r²SCAN predicts that orthorhombic Ag₂Zn₅Al [Pbam] has a DOS(E_F) of 0.28 per eV per atom.

r²SCAN predicts that tetragonal Zr₂PdH₂ [I4/mmm] has a DOS(E_F) of 0.68 per eV per atom.

r²SCAN gives orthorhombic Mn₃Co [Cmcm] a DOS(E_F) of 0.46 per eV per atom.

r²SCAN predicts that V5Zn2Ga2 [C2/m] has a DOS(E_F) of 0.62 per eV per atom.

r²SCAN gives orthorhombic Sc₂Ni₃Si₅ [Cmc2₁] a DOS(E_F) of 0.26 per eV per atom.

r²SCAN predicts that tetragonal MgNi₄Al₃ [P4/mmm] has a DOS(E_F) of 0.44 per eV per atom.

r²SCAN gives rhombohedral Sc₄Rh₂PdCu [R3̄m] a DOS(E_F) of 0.55 per eV per atom.

r²SCAN gives rhombohedral ScNi₃Al₉ [R32] a DOS(E_F) of 0.17 per eV per atom.

r²SCAN predicts that tetragonal ZrNi₁₂In₃ [P4/mmm] has a DOS(E_F) of 0.70 per eV per atom.

r2SCAN+rVV10 predicts that SrBiSb2 [P4/mmm] has a DOS(E_F) of 0.49 per eV per atom.

r²SCAN predicts that hexagonal Ta₅Ga₄ [P6₃/mcm] has a DOS(E_F) of 0.28 per eV per atom.

r²SCAN predicts that tetragonal Zr₄VFe₅ [P4/mmm] has a DOS(E_F) of 0.57 per eV per atom.